Calculated properties

VW2Si6 (I4/mmm)
functional: r²SCAN, with independent particles
imaginary refractive index k of the film at 365 nm: 2.12
n$_{film}$(365 nm): 4.52

Re$_8$CuAl$_5$ intermetallic (P4/mmm)
functional: r²SCAN, with independent particles
imaginary refractive index k of the film at 365 nm: 3.39
n$_{film}$(365 nm): 4.29

Li4IrO4 (I4/m)
functional: r²SCAN with the gap of HSE06, with independent particles
imaginary refractive index k of the film at 365 nm: 0.15
n$_{film}$(365 nm): 2.25